Computed values

1. trigonal GaSb6Zr10 in P-31m: r2SCAN EFG V_zz (Ga) -3.44 ×10²¹ V/m², quadrupole asymmetry parameter for gallium 0.00, Ga NQCC (absolute value) 14.2 MHz, highest-frequency Ga NQR line 7.10 MHz, EFG V_zz (Sb) 7.84 ×10²¹ V/m², quadrupole asymmetry parameter for antimony 0.78
2. orthorhombic Ir5PtTi2 in Pbam: r2SCAN Ti 3d partial density of states at the Fermi level per eV per Ti atom 0.27, Ir 5d partial density of states at the Fermi level per eV per Ir atom 0.50, Pt 5d partial density of states at the Fermi level per eV per Pt atom 0.27
3. SrGaS3 in P21/c: the learned potential PET-MAD, at its own relaxed structure and not DFT's mean atomic volume of the MLFF-optimized structure 23.50 A^3/atom, MLIP formation energy (MLIP-relaxed structures) -1.401 eV/atom, ML-potential decomposition energy (negative if stable, all structures relaxed with the same potential) 63 meV per atom
4. ilmenite-type lithium tantalate in R-3: PBE0 magnetization M 0.0 Bohr magnetons per atom
5. monoclinic AgCsKSb in P2_1/m: r2SCAN mean atomic volume 38 A^3/atom
6. rhombohedral NSZr6 in R32: r2SCAN real part of the dielectric function at 633 nm 2.2, imaginary permittivity ε″ at 633 nm 20
7. triclinic Ca4FeO24Si8Zn3 in P1: HSE06 magnitude of the largest Fe magnetic moment within atomic spheres 3.46 μ_B
8. tetragonal Al2GeSe in I-42d: r2SCAN centre of gravity of the occupied Se 4p states with respect to the top of the valence band -3.99 eV
9. tetragonal NbNi2Ti2 in P4/mbm: r2SCAN intraband plasma frequency 3.11 eV, v_F,rms 2.73 ×10⁵ m/s, resistivity–mean free path product (ρλ) 15.0 ×10⁻¹⁶ Ω m², plasma frequency along the direction where it is lowest 2.24 eV, highest plasma frequency ω_p in any direction 4.36 eV, ρλ product along the best axis 8.53 ×10⁻¹⁶ Ω m²
10. trigonal AsH2O6PZr in P3: r²SCAN+D3(BJ) calculated density 3.490 g/cm^3, ⟨d_NN⟩ 1.583 Å, lattice parameter a 5.393 Å, average bond length from P to its 4 closest atoms 1.494 Å, average bond length from As to its 4 closest atoms 1.627 Å
11. tetragonal Cu3EuO8Pb2Sr2 in P4/mmm: r2SCAN magnetization M 0.0 Bohr magnetons per atom
12. monoclinic InGaZnO4 (IGZO) in P2/m, aluminum at the gallium position next to a zinc antisite on the gallium site (Al_Ga–Zn_Ga), an ordered alloy: HSE06 E_bind (Fermi energy at the valence band edge, positive = bound) 0.07 eV, E_bind (Fermi energy at mid-gap, positive = bound) 0.04 eV, E_bind (Fermi energy at the conduction band edge, positive = bound) 0.04 eV, E_bind (neutral defects, positive = bound) 0.12 eV
13. trigonal Al6Ge2Pd in P31m, neutral palladium antisite on the aluminum site (Pd_Al) (11-fold site), 27-atom cell: HSE03 density of states within about 0.4 eV of the Fermi energy 0.236 states/eV per atom
14. monoclinic Ba3MoO6 in C2/m, (11-1) face, O-terminated, with BaMoO2 beneath, from the bulk band edges: HSE06 surface ionisation energy 5.7 eV
15. hexagonal Bi2GaHf3Zr3 in P-62m: r2SCAN Hf 5d partial density of states at the Fermi level per eV per Hf atom 0.43, Zr 4d partial density of states at the Fermi level per eV per Zr atom 0.37, Ga 4s partial density of states at the Fermi level per eV per Ga atom 0.003, Ga 4p partial density of states at the Fermi level per eV per Ga atom 0.050, Bi 6s partial density of states at the Fermi level per eV per Bi atom 0.002, Bi 6p partial density of states at the Fermi level per eV per Bi atom 0.060
16. orthorhombic Ag2S3Si in Cmc2_1: r2SCAN vibrational contribution to the free energy at 50 K 38 meV per atom, vibrational contribution to the free energy at 100 K 31 meV per atom, vibrational contribution to the free energy at 200 K 9 meV per atom, vibrational contribution to the free energy at 298 K -23 meV per atom, vibrational contribution to the free energy at 600 K -163 meV per atom, vibrational contribution to the free energy at 1000 K -407 meV per atom
17. ScAgBi2 in P4/nmm: r²SCAN+rVV10 (remark: metallic, and in good metals electrons carry most of the heat) Pugh's ratio B/G 3.03, longitudinal wave speed c_L 3.20 km s⁻¹, shear sound velocity 1.53 km s⁻¹, Debye velocity 1.72 km s⁻¹, Debye temp. 177 K, minimum lattice thermal conductivity κ_min 0.42 W/(m K)
18. tetragonal CsF4O2Re in P-42_1m: HSE06 calculated min. direct gap 5.11 eV, calculated energy gap including spin-orbit interaction 4.95 eV, calculated SOC-corrected minimum direct gap 4.95 eV
19. tetragonal AsMnNi5 in P4/mmm: r2SCAN mean atomic volume 12 A^3/atom
20. tetragonal Al2InN4Sc in P-4m2, -1.2% biaxial strain in the (100) plane: r2SCAN mean atomic volume 12 A^3/atom
21. triclinic C18H10Cl2O2 in P-1: r²SCAN+rVV10 electron density-of-states effective mass 5.5 m0, effective density of states for electrons at T = 300 K 3.2e+20 per cm³, energy separation between the two lowest conduction bands 0.09 eV, m_h* 5.4 m0, m*_DOS,h 4.9 m0, 300 K effective density of valence-band states N_V 2.7e+20 per cm³
22. 1T-hafnium disulfide, at 1 GPa: r²SCAN+rVV10 mean atomic volume 22 A^3/atom
23. tetragonal TaBO4 (tantalum borate) in I4_1/a: r2SCAN calculated density 8.71 g/cm^3, energy relative to the most stable decomposition products 208 meV per atom, cohesive energy of the solid 6.97 eV/atom [experimental value: TaBO4 (behierite, I41/amd): density 7.86 g/cm³]
24. monoclinic MoSe2 (molybdenum diselenide) in C2/m, +2.25% biaxial strain in the (100) plane, other dimensions held: vdW-DF2 strain energy E_s 11.46 meV per atom, mean in-plane normal stress in the tension-positive convention 3.421 GPa